Computed values

HgFrF5 (Imma) / r2SCAN / energy above the convex hull: 3 meV per atom / density of states at the Fermi level: 0.42 per eV per atom / Sommerfeld parameter γ from the bare DOS at EF: 6.86 mJ/(mol K²) / ρ_calc: 5.75 g cm⁻³ / heat of formation with spin-orbit effects included: -1.677 eV/atom
AlTiGe (Cmcm) / r2SCAN / energy above the convex hull: 46 meV per atom / cohesive energy per atom: 4.50 eV/atom / density of states at the Fermi level: 0.39 per eV per atom / Sommerfeld parameter γ from the bare DOS at EF: 2.76 mJ/(mol K²) / ρ_calc: 5.20 g cm⁻³
Y5NiSe4 (I4/m), (001) surface, 11.4 Å film / PBEsol+DMFT / Sommerfeld coefficient: 23.23 mJ/(mol K²)
GaNi2Mg2 (Immm) / r2SCAN / energy above the convex hull: 49 meV per atom / cohesive energy per atom: 3.39 eV/atom / density of states at the Fermi level: 0.44 per eV per atom / Sommerfeld parameter γ from the bare DOS at EF: 5.20 mJ/(mol K²) / ρ_calc: 5.19 g cm⁻³
fluorite-type In2Pt / r2SCAN / isobaric heat capacity at 300 K: 75.3 J/(mol K) / specific heat capacity at 300 K: 0.177 J/g·K / electronic heat capacity: 0.9 J/(mol K)
Fe6HfGe6 (P6/mmm) / r2SCAN / energy above the convex hull: 0.0 meV per atom / cohesive energy per atom: 4.61 eV/atom / density of states at the Fermi level: 0.22 per eV per atom / Sommerfeld parameter γ from the bare DOS at EF: 6.9 mJ/(mol K²) / ρ_calc: 8.78 g cm⁻³ / heat of formation with spin-orbit effects included: -0.173 eV/atom
Bi2GeSe4 (R3m) / r2SCAN+rVV10 / vib. entropy (50 K): 55.3 J/(mol K) / vib. entropy (100 K): 135.8 J/(mol K) / vib. entropy (200 K): 243.6 J/(mol K) / vib. entropy (298 K): 310.1 J/(mol K) / vib. entropy (600 K): 430.5 J/(mol K) / vib. entropy (1000 K): 519.4 J/(mol K)
SnAgHo (P6_3mc) / r2SCAN (remark: 4f levels left out) / energy above the convex hull: 0.0 meV per atom / density of states at the Fermi level: 0.12 per eV per atom / Sommerfeld parameter γ from the bare DOS at EF: 0.87 mJ/(mol K²) / ρ_calc: 9.27 g cm⁻³ / heat of formation with spin-orbit effects included: -0.651 eV/atom